Simulation summary

Q: What does r²SCAN give for Ga2Ge2S5 (Pna21)?
A: The κL along the highest-κ direction at 300 K (r2SCAN, BTE) is 3.56 W/m-K.

Q: What does r2SCAN+rVV10 give for chalcopyrite ZnSnP2 (I-42d)?
A: The κL along the highest-κ direction at 300 K (r2SCAN, BTE) is 41.11 W/m-K.

Measurements on CdGeAs2 (I-42d) find a thermal conductivity of 4.18 W/(m K) (single crystal, in the basal plane).
Task: estimate the r²SCAN result for chalcopyrite cadmium germanium arsenide (I-42d) (temperature: 300).
Answer: κL along the highest-κ direction at 300 K (r2SCAN, BTE) 7.37 W/m-K, direction-averaged phonon thermal conductivity of the isotopically pure crystal at 300 K from the Boltzmann transport equation with r2SCAN 7.34 W/m-K, relative weight of four-phonon processes in the scattering of heat-conducting phonons at 300 K (r2SCAN Boltzmann transport) 13.2 %, mean free path above which phonons carry half of the heat at 300 K (Boltzmann transport, r²SCAN) 239.7 nm, lattice contribution to the thermal conductivity along a at 300 K (Boltzmann transport, r2SCAN functional) 7.20 W/m-K and lattice thermal cond. κ_latt ∥ b (T = 300 K, r2SCAN, Boltzmann eq.) 7.20 W/m-K

Q: What does r2SCAN+rVV10 give for Be3PtTe4 (P42/mmc) (temperature: 300)?
A: The κL along the highest-κ direction at 300 K (r2SCAN, BTE) is 31.06 W/m-K, the direction-averaged phonon thermal conductivity of the isotopically pure crystal at 300 K from the Boltzmann transport equation with r2SCAN is 27.40 W/m-K, the relative weight of four-phonon processes in the scattering of heat-conducting phonons at 300 K (r2SCAN Boltzmann transport) is 7.2 %, the mean free path above which phonons carry half of the heat at 300 K (Boltzmann transport, r²SCAN) is 92.4 nm, the lattice contribution to the thermal conductivity along a at 300 K (Boltzmann transport, r2SCAN functional) is 31.06 W/m-K and the lattice thermal cond. κ_latt ∥ b (T = 300 K, r2SCAN, Boltzmann eq.) is 31.06 W/m-K.

Task: estimate the r2SCAN+rVV10 result for Cd3TeSe2 (Fdd2).
Answer: κL along the highest-κ direction at 300 K (r2SCAN, BTE) 2.89 W/m-K